DFT results

Compound	Symmetry	Case	Method	Remark	Result
hexagonal KAs4O6Br	P6/mmm, #191	in the unit cell of KAs4O6Cl	HSE	-	mean nearest-neighbour distance 2.061 Å; mean Br-site bond distance (CN = 24) 3.723 Å
γ-diindium triselenide	-	-	MPB, on r2SCAN+rVV10 with the gap of HSE06	-	minimum pitch between two waveguides at 1550 nm 1456 nm
monoclinic Ca5SrSe6	C2/m, #12	temperature: 300 K	r2SCAN+rVV10	-	median mean free path of heat-carrying phonons 42 nm; κ-weighted median phonon speed 2.4 km/s; median lifetime of heat-carrying phonons 16 ps
In2PdLa3Mg3	-	slab model of the (10-10) surface, thickness: approx. 13 Å, indexing: ordered cell	GGA-PBEsol	-	vacuum work function 3.08 eV
triclinic Co2AgF6	P-1, #2	-	r2SCAN+U	-	linear pressure coefficient of Eg 16.1 meV/GPa; computed slope of Eg versus the natural logarithm of volume -1.12 eV; computed slope of the minimum direct gap vs. ln(V/V0) -1.73 eV; volume scaling exponent of the magnetic moment 0.04; bulk modulus B 69.6 GPa
monoclinic C8H8ClNO	Cc, #9	-	r2SCAN+rVV10	-	E_f -0.19 eV/atom
monoclinic lanthanum orthoantimonate (LaSbO4)	P2_1/c, #14	(100) facet, terminated by O over La	r²SCAN	-	directionally averaged tensile surface stress 0.0 N/m
cubic AlRe2Ti	Fm-3m, #225	(100) facet	r²SCAN	-	γ_surf 2.33 J/m^2
orthorhombic Al3Rh4Cr	Pmmm, #47	-	r²SCAN	-	Bader partial charge averaged over Cr sites 0.92 e; Bader partial charge averaged over Rh sites -1.76 e; Bader partial charge averaged over Al sites 2.04 e
trigonal Au6Sr3Ge2Si	P-3m1, #164	-	r²SCAN	-	density of electronic states at εF 0.36 per eV per atom
orthorhombic ZnCaSrP2	Cmc2_1, #36	free carriers (electrons)	r2SCAN+SOC	The undoped crystal's own electrons and holes change the coefficient by 10 μV/K or more up to 10¹⁸ per cm³ at 600 K and up to 10¹⁹ at 900 K, and the second set's often at heavier doping and lower temperature too. Those values hang on the gap, and on giving electrons and holes the same relaxation time. r2SCAN usually makes a gap too narrow. HSE06 gives these bands a gap of 0.99 eV	S (900 K, doping 1e+18 cm⁻³) -93 uV/K; S (900 K, doping 1e+19 cm⁻³) -357 uV/K; S (900 K, doping 1e+20 cm⁻³) -209 uV/K; S (900 K, doping 1e+21 cm⁻³) -54 uV/K
Si36.36N18.18O45.45 glass (at.%)	-	Sn at the Si position, mean across sites	HSE	this method failed its lab check in oxides; a learned potential made the glass; HSE06 spreads holes too much in silica	defect U_eff, charge state -1 -0.29 eV
cubic PdCa6Sr2	Fm-3m, #225	-	r²SCAN	-	ħω_p 3.08 eV; RMS Fermi velocity 5.24 ×10⁵ m/s; interconnect figure of merit ρλ 28.4 ×10⁻¹⁶ Ω m²; transport spin polarisation 13 %
orthorhombic Ga4LaSr2	Immm, #71	-	r²SCAN	-	N_4d(EF) of Sr in states/(eV·Sr atom) 0.46; N_5d(EF) of La in states/(eV·La atom) 0.86; N_4f(EF) of La in states/(eV·La atom) 0.056; N_4s(EF) of Ga in states/(eV·Ga atom) 0.007; N_4p(EF) of Ga in states/(eV·Ga atom) 0.46
monoclinic FeOSe	P2_1/c, #14	-	r2SCAN+U and HSE06	-	electronic part of the relative permittivity (εel) 7.19; phonon contribution to the static permittivity 6.74; optical refractive index 2.68; birefringence δ 0.311; electronic zero-frequency reflectivity R(0) 0.209; optical polarizability 7.29 Å³ per formula unit
hexagonal PbAgPr	P6_3mc, #186	free carriers (electrons)	HSE	-	S (300 K, doping 1e+18 cm⁻³) -16 uV/K; S (300 K, doping 1e+19 cm⁻³) -16 uV/K; S (300 K, doping 1e+20 cm⁻³) -17 uV/K; S (300 K, doping 1e+21 cm⁻³) -19 uV/K
orthorhombic Ca3SbAs	Pmmn, #59	-	r2SCAN+SOC	The undoped crystal's own electrons and holes change the coefficient by 10 μV/K or more up to 10¹⁸ per cm³ at 900 K, and the second set's often at heavier doping and lower temperature too. Those values hang on the gap, and on giving electrons and holes the same relaxation time. r2SCAN usually makes a gap too narrow. HSE06 gives these bands a gap of 1.19 eV	undoped thermopower S at 600 K with relaxation time inversely proportional to the DOS -147 uV/K; undoped thermopower S at 900 K with relaxation time inversely proportional to the DOS -46 uV/K
monoclinic RuAgRbCl6	C2, #5	-	r2SCAN+rVV10	-	net magnetic moment μ 0.22 Bohr magnetons per atom
orthorhombic VMoZrN3	Imm2, #44	-	GGA-PBEsol	-	mass density 7.494 g cm⁻³; mean nearest-neighbour distance 1.964 Å; a-axis lattice constant 2.881 Å; unit-cell parameter b 3.712 Å; lattice constant c 11.61 Å; mean V-site bond distance (CN = 4) 1.918 Å
Fm-3m NaBr(100) on P-4m2 CdZnTe2(001) [zincblende (100)]	-	-	r2SCAN+rVV10	-	ideal work of separation (W_sep) 0.226 J/m^2; shortest film–substrate distance 2.76 Å; dipole potential step across the interface -0.982 eV
cubic Ga12PdU4	Im-3m, #229	-	r²SCAN	-	bulk modulus 96 GPa
tetragonal YbNa2Cl4	I4/mmm, #139	-	AM05	-	electron effective mass m* 0.47 mₑ
CoIr3Sb4Te4	R3	+2.4% biaxial strain in the (0001) plane, other dimensions held	HSE	-	min. optical phonon freq. at Γ (imag. as negative) 90.44 1/cm
trigonal ZnLiKO2	P3m1, #156	-	GGA-PBEsol	-	min. optical phonon freq. at Γ (imag. as negative) 117.2 1/cm; ⟨ε∞⟩ 3.701; orientationally averaged refractive index in the long-wavelength limit 1.924